Calculated properties

WPtCu in P4/nmm by LDA => conventional cell volume 82.60 Å³, number of formula units Z 2, volume per atom 13.77 Å³
Y3C2 in R-3m by HSE06 => conventional cell volume (hexagonal axes, 15 atoms) 322.7 Å³